{"compound": "HfSbZr", "space_group": "#139", "method": "r2SCAN", "formation energy [eV per atom]": -0.6}
{"compound": "GeTa2", "space_group": "#139", "system": "with the lattice vectors of Ta2Sn", "method": "MS-B86bl", "calculated Eg [eV]": 0.0, "experiment": "unstrained GeTa2 (phase not stated): band gap = 0 eV (a metal, no gap)"}
{"compound": "MnS6Ti3", "space_group": "#148", "method": "r2SCAN", "μ0M [T]": 0.20, "spin polarisation P(EF) [%]": -67}
{"compound": "C10H11NO2", "space_group": "#2", "method": "r2SCAN+rVV10", "rate of change of the band gap with pressure [meV/GPa]": -135, "calculated V(dE_g/dV) [eV]": 1.91, "calculated direct-gap volume deformation potential aV [eV]": 1.98, "bulk modulus [GPa]": 14.2}
{"compound": "MgTaN2", "space_group": "R-3m", "method": "r2SCAN", "formation energy [eV per atom]": -1.3}
{"compound": "F8In2KW", "space_group": "#12", "method": "HSE06", "calculated direct gap Eg^dir [eV]": 1.09}
{"compound": "cubic yttrium sesquioxide", "space_group": "#206", "system": "nitrogen-on-oxygen substitution (N_O)", "method": "HSE06", "PL band width W(300 K) for electron capture by the 0 state [eV]": 0.64}
{"compound": "As4Cu2Mg2Sr3", "space_group": "#164", "method": "HSE06", "formation energy [eV per atom]": -1.0}